Calculated properties

We ran r²SCAN on tetragonal FeGe [I4/mmm, tetragonal] and found that its formation enthalpy is 0.1 eV per atom.
We ran r²SCAN on tetragonal Ti4RhZn [P4/mmm, tetragonal] and found that its formation enthalpy is -0.4 eV per atom.
When NbAsTe [Immm] is calculated with r²SCAN+rVV10, the formation enthalpy is -0.5 eV per atom.
We ran r²SCANh on Hf2(CN2)F6 [P42/mcm] and found that its formation enthalpy is -2.9 eV per atom.
When Li2Cr2O7 [P21/c] is calculated with r²SCAN+rVV10, the formation enthalpy is -2.0 eV per atom.
When NaNbCl6 [P21/c] is calculated with r²SCAN+rVV10, the formation enthalpy is -1.7 eV per atom.
We ran optPBE-vdW on LiFePb2O6 [R3] and found that its formation enthalpy is -1.4 eV per atom.
We ran r²SCAN on orthorhombic Ca3Pd3Al [Cmcm, orthorhombic] and found that its formation enthalpy is -0.7 eV per atom.
We ran GGA-PBEsol on rhombohedral AgInSn [R-3m, rhombohedral] and found that its formation enthalpy is 0.0 eV per atom.
When triclinic AgCu2PO4 [P-1, triclinic] is calculated with r²SCAN+rVV10, the formation enthalpy is -1.3 eV per atom.
We ran r²SCAN+rVV10 on triclinic ZrWO5 [P-1, triclinic] and found that its formation enthalpy is -2.9 eV per atom.
We ran r²SCAN+U on rhombohedral MnScAlO4 [R3m, rhombohedral] and found that its formation enthalpy is -3.2 eV per atom.